Calculated properties

According to PBE, AlB2-type ZrB2 has a unit-cell volume of 30.86 Å³ and a number of formula units Z of 1.
At the r2SCAN level, tetragonal Mg4InSn (space group P4/mmm) shows a unit cell volume (6 atoms) of 154.7 Å³.
At the r2SCAN level, LiAg2NbSe2S2 (space group P2) shows a conventional cell volume of 228.9 Å³ and a number of atoms in the cell of 8.
At the LDA level, Sr2TeO (space group P4/mmm) shows a volume of the unit cell (4 atoms) of 108.8 Å³.
At the PBE+D3(BJ) level, orthorhombic ordered W0.5Mo0.5Se2 (space group Pmma) shows a unit cell volume of 237.3 Å³, a number of atoms in the cell of 12 and a volume per atom of 19.77 Å³.
According to r2SCAN+rVV10, orthorhombic Fe2VSe3 (space group Pmmn) has a unit cell volume (Z = 2) of 243.5 Å³.
According to r2SCAN, orthorhombic TiTa4B6 (space group Cmmm) has a unit cell volume of 231.2 Å³ and a number of formula units Z of 2.
At the HISS level, orthorhombic Be2Hg2STe3 (space group Pmm2) shows a cell volume of 205.6 Å³ and a number of formula units Z of 1.
According to r2SCAN, tetragonal Ba2CuTiN3 (space group P4/nmm) has a conventional cell volume (Z = 2) of 246.3 Å³.
According to r2SCAN, trigonal Ag2Al3 (space group P-3m1) has a unit cell volume (Z = 1) of 88.18 Å³ and a volume per atom of 17.64 Å³.
According to MACE-MPA-0+D3(BJ) (machine-learned potential), monoclinic Ga2Al2TeSe5 (space group Cm) has a conventional cell volume of 476.2 Å³, a number of atoms in the cell of 20 and a volume per atom of 23.81 Å³.
According to PBEsol, TiNbTa4C6 (space group C2/m) has a unit-cell volume of 259.0 Å³, a number of formula units Z of 2 and a volume per atom of 10.79 Å³.
According to PBE, tetragonal ordered Hf0.5Ti0.5O2 (space group I4_1/amd) has a unit cell volume of 244.9 Å³ and a number of atoms in the cell of 24.
At the r2SCAN level, tetragonal LiMn2IrPt2 (space group P4/mmm) shows a unit-cell volume of 168.6 Å³, a number of atoms in the cell of 12 and a volume per atom of 14.05 Å³.
According to PBEsol, Y3Ru2Ga (space group P4/mmm) has a unit-cell volume of 120.1 Å³ and a number of atoms in the cell of 6.
According to HSE06+D3, GeS2 (space group P63mc) has a volume of the conventional unit cell (6 atoms) of 112.5 Å³.